Simulation summary

Compound, Symmetry, Functional, Result
Ag2MnSiSe4, Pmn21, r2SCAN meta-GGA, conventional cell volume (16 atoms) 396.5 Å³
NaGdCu2F8, I422, PBE+U, conventional cell volume 318.7 Å³; number of atoms in the cell 24